First-principles data

1. CrCo2Ge [P4/mmm], +0.8% biaxial strain in the (110) plane: PBEsol+DMFT maximum PM-phase persistent d-shell moment 2.952 μB, largest instantaneous d-shell moment m$_{inst}$ 3.324 μB
2. SnPtCe [Pnma, No. 62]: r²SCAN G 39.2 GPa, elastic modulus (E) 104 GPa, negative ratio of transverse to axial strain 0.33, crystallographic density D$_{x}$ 10.8 g/cm^3, bulk modulus B 98.8 GPa, universal anisotropy index (5G_V/G$_{R}$ + K$_{V}$/K$_{R}$ − 6) 0.22
3. Ca2RhIn6 [P-3m1]: r²SCAN average Bader volume of Ca 15.5 Å^3, average Bader volume of Rh 24.4 Å^3, average Bader volume of In 27.5 Å^3
4. ErAu [Pm-3m], (111) surface, ending in half a plane of Au over Er: r²SCAN scalar surface stress ½ Tr f (positive if tensile) 1.5 N/m
5. SbCl$_{5}$ [P6$_{3}$/mmc, No. 194], 1.5 GPa: HSE06+BSE exciton binding energy (lowest direct state) 1.288 eV
6. V$_{4}$CuO$_{11}$ [Cm, No. 8]: r²SCAN pressure derivative of the band gap -9.7 meV/GPa, calculated dE_g/d ln V 0.57 eV, calculated rate of change of the minimum vertical gap with the natural logarithm of volume 0.36 eV, d(log moment)/d(log volume) 0.12, bulk modulus B 58.4 GPa
7. La$_{2}$Ba$_{2}$Se$_{5}$ [Cmce, No. 64], temperature: 300 K: r2SCAN+rVV10 lattice thermal conductivity along the a axis 1.3 W m-1 K-1, κ$_{lat}$ (b axis) 1.2 W m-1 K-1, κ$_{L}$,c 1.4 W m-1 K-1
8. CaScO(AsO4) [C2/c], (100) surface, ending in O over O and CaScOAs, from the bulk band edges: r²SCAN valence band maximum below the vacuum level 6.74 eV
9. Sn$_{2}$ScCa [Amm2, No. 38]: r²SCAN bulk modulus B$_{0}$ 56 GPa
10. BaCo$_{2}$P$_{2}$O$_{8}$ [P$\bar{3}$, No. 147]: r2SCAN+U G 20.9 GPa, elastic modulus (E) 57.6 GPa, negative ratio of transverse to axial strain 0.38, crystallographic density D$_{x}$ 3.69 g/cm^3, bulk modulus B 78.0 GPa, universal anisotropy index (5G_V/G$_{R}$ + K$_{V}$/K$_{R}$ − 6) 0.70
11. Hg$_{2}$Ag$_{2}$CsF$_{7}$ [I4/mmm, No. 139]: r²SCAN ε′(633 nm) 3.6, imaginary part of the dielectric function at 633 nm 0.40
12. Ga$_{9}$Ag$_{2}$Y$_{3}$ [Immm, No. 71]: r²SCAN ΔE$_{f}$ -0.49 eV atom⁻¹
13. Rb2HoYSe4 [P2/m]: r2SCAN+rVV10 atomic volume 29.9 Å³ per atom
14. AgCuF4 [I4/mcm]: r2SCAN+U spin polarization P at the Fermi energy -100 %
15. Ba$_{2}$NBr [R$\bar{3}$m, No. 166]: r2SCAN+rVV10 square root of the c-axis mean-square displacement (MSD) of Ba at 298 K 0.102 Å, root-mean-square displacement of barium perpendicular to the c axis at 298 K 0.112 Å, square root of the c-axis mean-square displacement (MSD) of N at 298 K 0.147 Å, root-mean-square displacement of nitrogen perpendicular to the c axis at 298 K 0.140 Å, square root of the c-axis mean-square displacement (MSD) of Br at 298 K 0.110 Å, root-mean-square displacement of bromine perpendicular to the c axis at 298 K 0.135 Å
16. Al$_{4}$Mn$_{5}$V [P4/mmm, No. 123]: r²SCAN V 3d partial density of states at the Fermi level per eV per V atom 0.34, Mn 3d partial density of states at the Fermi level per eV per Mn atom 0.57, Al 3p partial density of states at the Fermi level per eV per Al atom 0.19
17. Zr$_{4}$MgO$_{9}$ [C2/m, No. 12]: r2SCAN shifted to the HSE06 gap refractive index at 589 nm in a direction 45° from the a axis 2.07, refractive index at 44° from [001] at a wavelength of 589 nm 2.08, refractive index at 589 nm for light polarized along b 2.13
18. BiNi$_{6}$V [P4/mmm, No. 123], (001)-plane biaxial strain: -2%: N12 calculated bandgap energy 0.00 eV
19. AlFeMgO$_{4}$(100) [P4$_{1}$22, No. 91], top layer a half-occupied layer of Fe, then 2 O, from the bulk band edges: HSE valence band maximum below the vacuum level 6.65 eV
20. Ga2MoO6 [P42/mnm]: r2SCANh magnetization M 0.00 μ_B/atom
21. SnAlGaTe [Cc, No. 9]: HSE calculated direct gap E$_{g}$^dir 1.33 eV
22. Co$_{2}$BiCsBr$_{8}$ [R$\bar{3}$, No. 148]: r2SCAN+U+rVV10 shifted to the HSE06 gap refractive index perpendicular to the c axis at 589 nm 2.08, n$_{c}$(589 nm) 2.11
23. α-Al$_{2}$O$_{3}$ [R$\bar{3}$c, No. 167], N$_\text{O}$–C$_\text{Al}$ center: HSE complex binding energy for (C$_\text{Al}$-N$_\text{O}$)$^{×}$ formed from C$_\text{Al}^{•}$ + N$_\text{O}$′ (isolated defects minus complex) 2.96 eV, complex binding energy for (C$_\text{Al}$-N$_\text{O}$)′′ formed from C$_\text{Al}$′ + N$_\text{O}$′ (isolated defects minus complex) 1.93 eV
24. NbOIBr [C2, No. 5]: r2SCAN+rVV10 energy above the convex hull 0.0 meV per atom, cohesive energy per atom 4.76 eV atom⁻¹, crystallographic density D$_{x}$ 5.27 g/cm^3, spin-orbit-corrected formation energy per atom -1.620 eV atom⁻¹
25. FeMnW [R$\bar{3}$m, No. 166]: r²SCAN stiffness coefficient c$_{11}$ 415 GPa, stiffness coefficient c$_{12}$ 114 GPa, stiffness coefficient c$_{13}$ 99.6 GPa, stiffness coefficient c$_{33}$ 364 GPa, stiffness coefficient c$_{44}$ 97.0 GPa, stiffness coefficient c$_{14}$ 1.4 GPa
26. Nb$_{5}$Ca$_{3}$Ba$_{8}$O$_{24}$ [I4/mmm, No. 139]: r²SCAN crystallographic density D$_{x}$ 5.74 g/cm^3
27. ordered Hf$_{0.5}$Zr$_{0.5}$Fe [P4/mmm, No. 123]: r²SCAN stiffness coefficient c$_{11}$ 274 GPa, stiffness coefficient c$_{12}$ 76.6 GPa, stiffness coefficient c$_{13}$ 66.6 GPa, stiffness coefficient c$_{33}$ 287 GPa, stiffness coefficient c$_{44}$ 51.4 GPa, stiffness coefficient c$_{66}$ 58.6 GPa
28. Ga$_{2}$ZnIr$_{3}$(110) [P4/mmm, No. 123], film 4.3 angstroms in thickness: GGA-PBEsol mean density of states in a window of roughly ±0.2 eV centred on E$_{F}$ 1.167 states/eV per atom
29. NiRu$_{7}$ [Fm$\bar{3}$m, No. 225]: SevenNet-0 (machine-learned potential) longitudinal sound speed in the polycrystalline material 5.117 km/s, polycrystalline shear wave velocity 1.324 km/s, elastic Debye temperature θ$_{D}$ 188.2 K
30. Y2ScPdO [P4/mmm]: r²SCAN occupation n_4d per Y atom 2.0, occupied Y 4d band center relative to the Fermi level -1.95 eV, occupation n_3d per Sc atom 1.6, occupied Sc 3d band center relative to the Fermi level -2.15 eV, occupation n_4d per Pd atom 9.2, occupied Pd 4d band center relative to the Fermi level -3.08 eV
31. PtIrNi$_{2}$ [R$\bar{3}$m, No. 166]: r2SCAN + spin-orbit coupling orbital moment of Pt for c-axis magnetisation 0.025 μB
32. CsZn4As3 [P4/mmm], at 300 K: r²SCAN cubic-to-harmonic force ratio in percent at classical thermal displacements 27, four-phonon percentage of the total scattering rate of heat-carrying phonons 16, tunnelling contribution as a percentage of thermal conductivity 10